With r2SCAN+rVV10, we obtain for Fr3AuI6 (space group Immm, No. 71) an average volume per atom of 48.4 Å3/atom.